Computed values

LaMgAuIn (F-43m, cubic), 197Au Mössbauer spectroscopy | r²SCAN | quadrupole splitting (Au) 0.00 mm/s